Computed values

Formula  Space group  System  lab value  Theory  Remark  Result
hexagonal Zn6AgPd2  P-62m, no. 189  -  -  MACE-MPA-0 (machine-learned potential)  -  bulk modulus K 95 GPa
rhombohedral Hg3MgSeTe3  R3m, no. 160  -  -  HISS  -  average electron effective mass 0.05 mₑ
hexagonal GaMnV  P63/mmc, no. 194  -  -  r2SCAN+SOC  -  orbital moment μL of V for spins parallel to the c axis -0.023 μB; m_orb(V) for M ∥ a -0.023 μB
triclinic Rb4Th2P6Se18  P-1, no. 2  Sb-on-Se substitution, Wyckoff 2i, x = 0.11, y = 0.27, z = 0.83, growth conditions giving the defect its lowest formation energy  -  r2SCAN+rVV10 with HSE06 band edges  -  defect formation energy at the valence band maximum (q = +1) 0.69 eV; defect formation energy at the valence band maximum (q = 0) 1.83 eV; defect formation energy at the valence band maximum (q = -1) 3.10 eV
CoFe2O4  Imma  -  CoFe2O4 (Fd-3m): bulk modulus = 185.7 GPa  revPBE+D3  D3 may have made this false  bulk modulus K 172 GPa
monoclinic Ir2OsNi2  C2/m, no. 12  (011) facet, nonmagnetic calculation  -  r2SCAN  -  WF 5.15 eV
trigonal In6N5As  P31m, no. 157  -  -  PBEsol  -  bulk modulus K 115 GPa
triclinic Ag3P2O8  P-1, no. 2  -  -  HSE06  -  maximum magnitude of the atomic-sphere moment μ(Ag) 0.52 μB
C49-TiSi2 contact on Si(001), with segregated Li  -  -  -  r2SCAN  -  interfacial energy per unit area (γ_int) 1.36 J/m²
Mn2GeS4  Pnma  at 300 K  -  r2SCAN  -  lattice contribution to the thermal conductivity along a within one grain of size 100 nm 1.2 W m-1 K-1; intragrain lattice thermal conductivity along b for a grain size of 100 nm 1.7 W m-1 K-1; single-grain lattice thermal conductivity κl (c axis, 100 nm grain) 2.0 W m-1 K-1
In2MoO6  P42/mnm  interstitial In  -  r2SCAN with HSE06 band edges  further charges may be stable  luminescence band width at room temperature for capture of a hole by the defect with charge +2 0.54 eV
rhombohedral Sn2O3  R-3, no. 148  Cl-on-O substitution  -  r2SCAN+rVV10 with HSE06 band edges  further charges may be stable  (+1/-1) transition level above the valence band 1.52 eV; (+1/-1) transition level below the conduction band 1.69 eV
orthorhombic In4Ni2LuY  Amm2, no. 38  -  -  r2SCAN  -  lattice parameter a 7.312 Å; unit-cell parameter b 4.275 Å; lattice parameter c 10.35 Å; crystallographic density Dx 8.630 g cm⁻³; avg. NN distance rNN 2.708 Å
trigonal Cr3W3C2N4  P3m1, no. 156  constrained to the Nb3Cr3C2N4 lattice  -  HSE06  -  computed energy band gap 0.00 eV
orthorhombic Os2NbTa3  Cmmm, no. 65  -  -  r2SCAN  -  average interband ε₂ between 800 and 2500 nm 40
Ag2HgGeS2Se2  Fmm2  Cl substituting for Se, 1 in 8  -  PBEsol  doubtful  substitutional energy -0.07 eV
YMg11  I41/amd  -  -  r2SCAN  -  unscreened Drude ħω_p 3.33 eV; lowest unscreened intraband plasma energy over electric-field directions 3.24 eV; energy of the lowest-lying plasmon 10.76 eV; Q_LSP (−ε′/ε″) at 633 nm 1.3; percentage of solar radiation absorbed by an opaque slab 21 %; daylight transmittance of a 10 nm film 19 %
hexagonal InPd2Ba  P63/mmc, no. 194  -  -  r2SCAN  -  real part of the dielectric function at 633 nm -3.2; ε″(633 nm) 7.6
Pd6Cu5Al  Cmmm  -  -  r2SCAN  -  CIE L* 83; CIELAB a* 1; yellowness (b*) 6; C* 6
YTaCo2  P4/mmm  -  -  r2SCAN  -  ε2 at 3 eV excluding the intraband (Drude) term 18; ε2 at 5 eV excluding the intraband (Drude) term 10
orthorhombic Au13Cu3  Amm2, no. 38  -  -  r2SCAN  -  (ρλ)_max (worst transport axis) 11.1 ×10⁻¹⁶ Ω m²
trigonal NiMgCaF6  P-31c, no. 163  T/K = 600  -  r2SCAN+U  -  lattice heat conductivity 3.7 W m-1 K-1; phonon thermal conductivity of the isotopically pure crystal 3.7 W m-1 K-1; κph with boundary scattering for 100 nm grains 3.1 W m-1 K-1; lattice thermal diffusivity (D_lat) 1.2 mm²/s; isochoric volumetric heat capacity 3.14 MJ/(m³ K); heat-capacity-weighted anharmonic linewidth (% of frequency) 4.0
hexagonal Ga4MgYb  P-6m2, no. 187  -  -  r2SCAN  -  electron-phonon coupling strength 0.17; percentage of the electron-phonon coupling constant λ from the three lowest branches 28 %; superconducting transition temperature 0.00 K; superconducting Tc from anisotropic theory 0.00 K; phonon-enhanced Sommerfeld coefficient 4.0 mJ/(K² mol of formula units); N_↑(EF) + N_↓(EF) 0.24 per eV per atom
YSc2In3S6  C2/m  -  -  PBEsol  -  E_f -1.38 eV atom⁻¹
LiBa2ReN4  P21/m  at 600 K  -  r2SCAN  -  lattice heat conductivity 1.6 W m-1 K-1; phonon thermal conductivity of the isotopically pure crystal 1.6 W m-1 K-1; κph with boundary scattering for 100 nm grains 1.4 W m-1 K-1; lattice thermal diffusivity (D_lat) 0.73 mm²/s; isochoric volumetric heat capacity 2.21 MJ/(m³ K); heat-capacity-weighted anharmonic linewidth (% of frequency) 4.1
Ca2NiRhSn4  Amm2  -  -  r2SCAN  -  reflectivity at 450 nm 48 %; reflectivity at 550 nm 47 %; reflectivity at 633 nm 48 %; reflectivity at 650 nm 48 %
α-quartz SiO2  -  N-on-O substitution next to a Mg-on-Si substitution  -  HSE06  Mg_Si–N_O(-3) may not be converged; Mg_Si–N_O can rearrange into a lower defect  (-2/-3) triple acceptor level above the valence band 5.56 eV; (-2/-3) triple acceptor level below the conduction band 2.22 eV
amorphous WO3  -  Co on W's site, mean over sites  -  HSE06  this method missed its lab check; a learned potential made the glass; often inside a band  unrelaxed charge transition level from E_VBM, -2 → -3 in the -2 geometry 3.58 eV; energy separation from the vertical -2 → -3 level up to the conduction band edge 0.15 eV
orthorhombic Cu3SrO4  Cmmm, no. 65  (111) facet, top layer O, then Cu, O and SrCu  -  r2SCAN  -  local magnetic moment of the topmost Cu atoms 0.48 μB
tetragonal Sn2AuPt9  P4/mmm, no. 123  -  -  r2SCAN  -  Pt–Sn nearest-neighbor distance 2.79 Å; Pt–Pt nearest-neighbor distance 2.82 Å; Pt–Au nearest-neighbor distance 2.83 Å
Hf6N  P-31c  (11-22) surface  -  r2SCAN  -  surface energy γ 2.01 J/m²
orthorhombic BiRhBaSb  Cmcm, no. 63  -  -  r2SCAN+rVV10  -  unscreened Drude ħω_p 3.10 eV; lowest unscreened intraband plasma energy over electric-field directions 2.07 eV; energy of the lowest-lying plasmon 11.61 eV; Q_LSP (−ε′/ε″) at 633 nm 0.08; percentage of solar radiation absorbed by an opaque slab 48 %; daylight transmittance of a 10 nm film 36 %